Calculated properties

1. PtTe (R3m): rSCAN DOS near EF (about ±0.2 eV) 0.434 states/eV per atom
2. TaMoRuCo4Rh (Amm2), -1.5% uniaxial strain along [100]: HISS DOS near EF (about ±0.2 eV) 0.346 states/eV per atom